Computed values

compound, space group, theory, remark, result
Ti2VS2Se4, P3m1, r²SCAN, another spin order may be lower, total spin moment per formula unit 1.04 μB
NbPTe3Se, P-1, r²SCAN+rVV10, the magnetic order is undecided, magnetic moment 0.00 μB/formula unit
ThBa2N2, P-3m1, vdW-DF-cx, -, magnetic moment per formula unit 0.00 μB
Nb2ZrC2, C2/c, r²SCAN, -, magnetic moment 0.00 μB/formula unit
In2AuLa5, Pbam, r²SCAN, -, magnetic moment per formula unit 0.00 μB
ZnGdRbF6, P2_1/m, PBE+U, another spin order may be lower, magnetic moment 7.00 μB per formula unit
anhydrous cadmium sulfate, Cmcm, r²SCAN+rVV10, -, total magnetic moment per formula unit 0.00 μB
Sn6Ru5Co, C2/m, r²SCAN+rVV10, another spin order may be lower, total magnetic moment 4.64 μB per formula unit
InNiPt2, P4/mmm, r²SCAN, -, magnetic moment 0.85 μB per formula unit
MnZnSe2, R-3m, r²SCAN, not the ground state, magnetic moment 5.0 μB per formula unit
Sr3In2P4, Pnnm, r²SCAN, -, M_tot per f.u. 0.00 μ_B
SnGe7, P-43m, r²SCAN, -, magnetic moment 0.00 μB/formula unit
dirhodium trisulfide, R-3c, r²SCAN, -, total magnetic moment 0.00 μB per formula unit
CrMnF5, C2/c, GGA-PBEsol, -, net magnetic moment 8.00 μB per formula unit
CrB, Pnma, r²SCAN, -, total spin moment 0.00 μB per formula unit
SrIr2PtIn4, P4/mmm, r²SCAN, -, total magnetic moment 0.00 μB per formula unit
Zr5Ni6Sn5, I-4m2, r²SCAN, -, net magnetic moment 0.00 μB per formula unit
Ru3Sc5, P6_3/mcm, GGA-PBEsol, -, magnetic moment per formula unit 0.00 μB
MnGeF4, R-3m, rVV10, another spin order may be lower, magnetic moment 5.00 μB/formula unit
UFe2Si2, I4/mmm, PBEsol+SOC, -, total spin moment 0.09 μB/formula unit
Mo2W8V2O35, P-1, r²SCAN+rVV10, -, magnetic moment 0.00 μB per formula unit
IrFe3N, Pm-3m, AM05, -, net moment per formula unit 6.96 μB
CrAlZnS4, Imma, GGA-PBE, other calculations of this phase find no net moment, magnetic moment 3.00 μB per formula unit
CMn2, P-3m1, r²SCAN, -, net magnetic moment 5.10 μB per formula unit